First-principles data

Q: What does r2SCAN + SOC give for LaFeC₂ (P4₁)?
A: The magnetocrystalline anisotropy coefficient is -0.28 MJ/m³ and the MAE is -0.099 meV per magnetic atom.

Q: What does r2SCAN + SOC give for CsFe₂S₃ (Cmcm)?
A: The magnetocrystalline anisotropy coefficient is 0.096 MJ/m³ and the MAE is 0.044 meV per magnetic atom.

Task: estimate the r2SCAN + SOC result for MoPt₉In₂ (P4/mmm).
Answer: magnetocrystalline anisotropy coefficient 0.31 MJ/m³ and MAE 0.37 meV per magnetic atom

Task: estimate the r2SCAN + SOC result for Zr4FePd (P4/mcc).
Answer: magnetocrystalline anisotropy coefficient 0.15 MJ/m³ and MAE 0.11 meV per magnetic atom

Task: estimate the r2SCAN + SOC result for MnRh₂Ga₃ (P4/mmm).
Answer: magnetocrystalline anisotropy coefficient 1.05 MJ/m³ and MAE 0.54 meV per magnetic atom

Q: What does r2SCAN + SOC give for AgNiTiS₃ (P2₁/m)?
A: The magnetocrystalline anisotropy coefficient is 0.19 MJ/m³ and the magnetization due to electron spin is 0.09 T.

Task: estimate the r2SCAN + SOC result for MoMn₃Pd₁₂ (P4/mmm).
Answer: magnetocrystalline anisotropy coefficient 0.22 MJ/m³, MAE 0.11 meV per magnetic atom, μ₀H_a 0.76 T, κ (magnetic hardness) 0.73, theoretical maximum energy product 102 kJ/m³ and magnetization due to electron spin 0.72 T

Task: estimate the r2SCAN + SOC result for Cs₃BaMn₂F₉ (P3̄m1).
Answer: magnetocrystalline anisotropy coefficient -0.018 MJ/m³ and MAE -0.016 meV per magnetic atom

Task: estimate the r2SCAN + SOC result for sodium hexachloromolybdate(III) (Na₃MoCl₆) (P3̄1c).
Answer: magnetocrystalline anisotropy coefficient -0.077 MJ/m³, MAE -0.12 meV per magnetic atom and magnetization due to electron spin 0.14 T

Q: What does r2SCAN + SOC give for V2Ru3In (P4/mmm)?
A: The magnetocrystalline anisotropy coefficient is 0.085 MJ/m³, the MAE is 0.023 meV per magnetic atom and the magnetization due to electron spin is 0.09 T.

Q: What does r2SCAN + SOC give for Fe3Co5 (Cmmm)?
A: The magnetocrystalline anisotropy coefficient is 0.093 MJ/m³, the MAE is 0.0066 meV per magnetic atom, the μ₀H_a is 0.10 T, the κ (magnetic hardness) is 0.15, the theoretical maximum energy product is 178 kJ/m³ and the magnetization due to electron spin is 2.34 T.

Task: estimate the r2SCAN + SOC result for Fe₂Ni₂Ir (C2/m).
Answer: magnetocrystalline anisotropy coefficient 10.1 MJ/m³, MAE 0.95 meV per magnetic atom, μ₀H_a 16 T, κ (magnetic hardness) 2.23, theoretical maximum energy product 507 kJ/m³ and magnetization due to electron spin 1.60 T

Q: What does r2SCAN + SOC give for Sr2MnNbO6 (C2/m)?
A: The magnetocrystalline anisotropy coefficient is 1.04 MJ/m³ and the MAE is 0.81 meV per magnetic atom.

Q: What does r2SCAN + SOC give for Ti2MnCoRh2Ga2 (P-4m2)?
A: The magnetocrystalline anisotropy coefficient is -0.38 MJ/m³, the MAE is -0.13 meV per magnetic atom and the magnetization due to electron spin is 0.18 T.

Q: What does r2SCAN + SOC give for Ti₄CrC₅ (R3̄m)?
A: The magnetocrystalline anisotropy coefficient is 0.19 MJ/m³ and the MAE is 0.12 meV per magnetic atom.

Q: What does r2SCAN + SOC give for Hf3MnB7 (Cmcm)?
A: The magnetocrystalline anisotropy coefficient is 1.03 MJ/m³, the MAE is 0.69 meV per magnetic atom and the magnetization due to electron spin is 0.18 T.

Q: What does r2SCAN + SOC give for LaMnC (P4/nmm)?
A: The magnetocrystalline anisotropy coefficient is 1.29 MJ/m³, the MAE is 0.42 meV per magnetic atom, the μ₀H_a is 8.7 T, the κ (magnetic hardness) is 3.40, the theoretical maximum energy product is 28 kJ/m³ and the magnetization due to electron spin is 0.37 T.

Task: estimate the r2SCAN + SOC result for MnPt₆Sb (P4/mmm).
Answer: magnetocrystalline anisotropy coefficient 2.79 MJ/m³ and MAE 2.2 meV per magnetic atom

Q: What does r2SCAN + SOC give for Hf₆MnBi₂ (P6̄2m)?
A: The magnetocrystalline anisotropy coefficient is 1.66 MJ/m³ and the MAE is 2.0 meV per magnetic atom.

Task: estimate the r2SCAN + SOC result for Nb₅Mn₄Fe (P4/mmm).
Answer: magnetocrystalline anisotropy coefficient 0.13 MJ/m³ and magnetization due to electron spin 0.08 T

Q: What does r2SCAN + SOC give for CrNi₂Ir (Pmm2)?
A: The magnetocrystalline anisotropy coefficient is 6.67 MJ/m³ and the MAE is 2.0 meV per magnetic atom.

Q: What does r2SCAN + SOC give for MnTe₆O₁₃ (R3̄)?
A: The magnetocrystalline anisotropy coefficient is 0.18 MJ/m³ and the MAE is 0.32 meV per magnetic atom.

Q: What does r2SCAN + SOC give for ScCoSb (P6̄2m)?
A: The magnetocrystalline anisotropy coefficient is -0.41 MJ/m³ and the MAE is -0.14 meV per magnetic atom.

Task: estimate the r2SCAN + SOC result for Na3CoF7 (Cm).
Answer: magnetocrystalline anisotropy coefficient 0.46 MJ/m³, MAE 0.40 meV per magnetic atom and magnetization due to electron spin 0.08 T